Simulation summary

Task: estimate the TM result for BaSrNi2O6 (Fm-3m) (remark: doubtful).
Answer: unit cell volume 459.9 Å³, number of formula units Z 4 and volume per atom 11.50 Å³

Q: What does optB86b-vdW give for CdI2-type GeI2?
A: The conventional cell volume is 106.6 Å³ and the number of formula units Z is 1.

Q: What does MACE-MPA-0 (machine-learned potential) give for ZrTi2CuGa2 (I4/mmm)?
A: The cell volume (Z = 4) is 391.6 Å³.

Task: estimate the DFT (PBEsol) result for BaCuSeF (P4/nmm).
Answer: unit cell volume 157.0 Å³, number of formula units Z 2 and volume per atom 19.62 Å³

Task: estimate the DFT (r2SCAN) result for cubic Laves phase NaAu2.
Answer: cell volume V (Z = 8) 483.9 Å³ and volume per atom 20.16 Å³

Q: What does r2SCAN+U give for CoSbF8 (P-1)?
A: The unit cell volume (10 atoms) is 135.8 Å³.

Q: What does DFT (r2SCAN) give for Zr2TiNb2N5 (I4mm)?
A: The volume of the conventional unit cell (20 atoms) is 221.7 Å³ and the volume per atom is 11.08 Å³.

Task: estimate the PBE+U result for K3GdO3 (C2/m).
Answer: unit cell volume 645.7 Å³, number of formula units Z 4 and volume per atom 23.06 Å³

Q: What does hybrid DFT (HSE06) give for AuAgSn4 (P4/mmm)?
A: The volume of the conventional unit cell is 153.2 Å³ and the number of formula units Z is 1.

Task: estimate the DFT (r2SCAN) result for ErMn3B2 (P6/mmm).
Answer: volume of the unit cell (Z = 1) 72.18 Å³

Task: estimate the DFT (PBEsol) result for ZnGeSb2 (R3m).
Answer: cell volume (hexagonal axes) 337.1 Å³ and number of formula units Z 3

Q: What does DFT (r2SCAN) give for marcasite-type OsTe2?
A: The cell volume is 139.4 Å³ and the number of atoms in the cell is 6.

Task: estimate the DFT (r2SCAN) result for Pb2OF2 (P42/nmc).
Answer: unit cell volume 384.8 Å³ and number of atoms in the cell 20

Task: estimate the r2SCAN+U result for La2MnO4 (P4_2/ncm).
Answer: conventional cell volume (28 atoms) 412.2 Å³

Task: estimate the r2SCAN+U result for LaTiRuO6 (P312).
Answer: volume of the conventional unit cell 119.4 Å³, number of formula units Z 1 and volume per atom 13.27 Å³

Task: estimate the vdW-DF-cx result for SnGeSi4N8 (I-4).
Answer: cell volume 306.1 Å³ and number of formula units Z 2

Q: What does DFT (r2SCAN) give for Au3AgZn2 (P4/mmm)?
A: The conventional cell volume is 97.32 Å³, the number of formula units Z is 1 and the volume per atom is 16.22 Å³.

Q: What does MACE-MPA-0 (machine-learned potential) give for LiAgSe (P4/nmm)?
A: The unit cell volume (6 atoms) is 110.7 Å³.

Q: What does DFT (r2SCAN) give for SrPdZn (P63/mmc)?
A: The conventional cell volume is 143.7 Å³, the number of formula units Z is 2 and the volume per atom is 23.95 Å³.

Q: What does DFT (r2SCAN) give for Cs3NiCoO5 (P3m1)?
A: The conventional cell volume (10 atoms) is 237.1 Å³.

Task: estimate the r2SCAN+U result for LiCoFe4O8 (R3m).
Answer: cell volume (hexagonal axes, 42 atoms) 431.3 Å³ and volume per atom 10.27 Å³

Task: estimate the MS-PBEl result for CoNi2Al3 (P4/mmm).
Answer: unit-cell volume (Z = 1) 70.21 Å³ and volume per atom 11.70 Å³

Task: estimate the SOGGA result for hexagonal WC.
Answer: cell volume (Z = 1) 20.50 Å³

Task: estimate the PBEsol+U result for AgHgAlTe3 (Cm).
Answer: volume of the unit cell 377.7 Å³ and number of formula units Z 2

Q: What does rev-vdW-DF2 give for SiBiTe3 (P2_1/m)?
A: The unit-cell volume (Z = 2) is 307.3 Å³.

Q: What does PET-OMat-S (machine-learned potential) give for Nb5Al (Cmmm)?
A: The cell volume V is 215.0 Å³ and the number of atoms in the cell is 12.

Task: estimate the DFT (r2SCAN) result for Mn3FeSb4 (P6_3/mmc).
Answer: unit cell volume (16 atoms) 334.4 Å³

Q: What does DFT (PBEsol) give for NiLi6 (C2/m)?
A: The volume of the conventional unit cell (Z = 2) is 219.3 Å³.

Q: What does DFT (r2SCAN) give for CoSc8Al7F48 (R-3)?
A: The unit cell volume (hexagonal axes, Z = 3) is 2502 Å³.

Q: What does r2SCAN+U give for CrTi(PO4)2 (P1)?
A: The cell volume is 442.1 Å³ and the number of formula units Z is 3.

Task: estimate the DFT (r2SCAN) result for Sr4Ni3PdIn4 (Pm).
Answer: cell volume 284.4 Å³ and number of formula units Z 1

Q: What does DFT (r2SCAN) give for Cs3RhH6 (Fm-3m)?
A: The conventional cell volume is 757.4 Å³ and the number of atoms in the cell is 40.